formula  symmetry  functional  remark  result
La4SbO4I  Cmmm  r2SCAN+D4  -  magnetic moment 0.00 μB per formula unit
Hf3Se2  I4/mmm  r2SCAN+D4  -  total magnetization 0.00 μB per formula unit
Y3TiBi5  P63/mcm  r2SCAN  -  magnetic moment 0.00 μB/formula unit
RbSn3Sb3  Pnma  HSE06  -  total magnetic moment 0.00 μB/formula unit
Mg5B4  P-6m2  r2SCAN  -  magnetic moment per formula unit 0.00 μB
CaRu2Ge2  I4/mmm  r2SCAN  -  total spin moment 0.00 μB/formula unit
LiCaCo2B2  Cmmm  r2SCAN  -  total spin moment per formula unit 1.38 μB
Ba2Mn2AlIn5  I4/mmm  PBEsol  not the ground state  net magnetic moment 2.69 μB/formula unit